Calculated properties

## TaNiCuAl (F-43m)
LDA results
bulk modulus: 206 GPa

## Hf2N2S (Immm)
r2SCAN results
bulk modulus: 144 GPa

## SrCd₂Au₂Al₂ (R3̄m, No. 166)
HSE06 results
bulk modulus: 63 GPa

## K2SbO2(PO4) (Pnma)
r2SCAN results
bulk modulus: 46 GPa

## C10H8CdN6S2 (Cmce)
r2SCAN+rVV10 results
bulk modulus: 15 GPa

## Ba2BeP2 (Ibam)
r2SCAN results
bulk modulus: 42 GPa

## Cr(NH₃)₄O(OH)·2H₂O (Cm, No. 8)
r2SCAN+rVV10 results
bulk modulus: 26 GPa

## ordered Ba₀.₅Sr₀.₅ (P2₁/m, No. 11)
r2SCAN results
bulk modulus: 10 GPa